First-principles data

Formula & Space group & Functional & Result \\
\hline
Mn2TiSn & Fm-3m & r²SCAN & hull distance 0.0 meV/atom; energy of cohesion 3.83 eV/atom; density of states at the Fermi level 0.64 per eV per atom; unenhanced Sommerfeld coefficient γ 6.00 mJ/(mol K²); mass per unit volume 7.07 g/cm3; ΔE_f with SOC -0.227 eV/atom \\
Pd5TeSe8 & Cm & r²SCAN & hull distance 103 meV/atom; energy of cohesion 3.30 eV/atom; density of states at the Fermi level 0.47 per eV per atom; unenhanced Sommerfeld coefficient γ 15.5 mJ/(mol K²); mass per unit volume 6.97 g/cm3; ΔE_f with SOC -0.232 eV/atom \\
Rh6Sn4B & P63/mmc & r²SCAN & hull distance 0.0 meV/atom; energy of cohesion 5.22 eV/atom; density of states at the Fermi level 0.22 per eV per atom; unenhanced Sommerfeld coefficient γ 5.6 mJ/(mol K²); mass per unit volume 9.76 g/cm3; ΔE_f with SOC -0.501 eV/atom \\
Y3Ag3Zn8 & Immm & r²SCAN & hull distance 17 meV/atom; energy of cohesion 2.68 eV/atom; density of states at the Fermi level 0.49 per eV per atom; unenhanced Sommerfeld coefficient γ 16.1 mJ/(mol K²); mass per unit volume 7.25 g/cm3 \\
ScTi3 & Pmm2 & r²SCAN & hull distance 78 meV/atom; energy of cohesion 4.44 eV/atom; density of states at the Fermi level 0.70 per eV per atom; unenhanced Sommerfeld coefficient γ 6.64 mJ/(mol K²); mass per unit volume 4.15 g/cm3 \\
Lu5Si3C & P63/mcm & r²SCAN & hull distance 29 meV/atom; energy of cohesion 5.53 eV/atom; density of states at the Fermi level 0.59 per eV per atom; unenhanced Sommerfeld coefficient γ 12.51 mJ/(mol K²); mass per unit volume 8.94 g/cm3 \\
Co3Ni4Rh & C2/m & r²SCAN & hull distance 52 meV/atom; energy of cohesion 4.75 eV/atom; density of states at the Fermi level 0.95 per eV per atom; unenhanced Sommerfeld coefficient γ 18.00 mJ/(mol K²); mass per unit volume 9.60 g/cm3 \\
BaAg4In2 & I4/mcm & r²SCAN & hull distance 31 meV/atom; energy of cohesion 2.87 eV/atom; density of states at the Fermi level 0.46 per eV per atom; unenhanced Sommerfeld coefficient γ 7.63 mJ/(mol K²); mass per unit volume 8.00 g/cm3 \\
Cu5ZnGa2 & P4/mmm & r²SCAN & hull distance 32 meV/atom; energy of cohesion 3.42 eV/atom; density of states at the Fermi level 0.23 per eV per atom; unenhanced Sommerfeld coefficient γ 4.32 mJ/(mol K²); mass per unit volume 8.71 g/cm3 \\
Y2AgZn5 & Cmcm & r²SCAN & hull distance 38 meV/atom; energy of cohesion 2.66 eV/atom; density of states at the Fermi level 0.49 per eV per atom; unenhanced Sommerfeld coefficient γ 9.12 mJ/(mol K²); mass per unit volume 6.71 g/cm3 \\
Y2Co2Ge3 & Cmcm & r²SCAN & hull distance 53 meV/atom; energy of cohesion 4.81 eV/atom; density of states at the Fermi level 0.29 per eV per atom; unenhanced Sommerfeld coefficient γ 4.69 mJ/(mol K²); mass per unit volume 6.85 g/cm3 \\
ScPd7Ge2 & I4/mmm & r²SCAN & hull distance 32 meV/atom; energy of cohesion 4.70 eV/atom; density of states at the Fermi level 0.30 per eV per atom; unenhanced Sommerfeld coefficient γ 7.0 mJ/(mol K²); mass per unit volume 9.64 g/cm3 \\